tetragonal ordered Cd0.2Zn0.8O (I-4m2), electrons
functional: HSE06 + SOC
absolute Seebeck coefficient S(T = 300 K) at doping level N = 1e+18 cm⁻³: -309 μV K⁻¹
absolute Seebeck coefficient S(T = 300 K) at doping level N = 1e+19 cm⁻³: -133 μV K⁻¹
absolute Seebeck coefficient S(T = 300 K) at doping level N = 1e+20 cm⁻³: -36 μV K⁻¹